formula & symmetry & method & mean Bader charge (Cu) [e] & mean Bader charge (Zn) [e] & mean Bader charge (Ge) [e] \\
\hline
Cu6ZnGe & P-6m2 & r²SCAN & -0.02 & 0.21 & -0.08 \\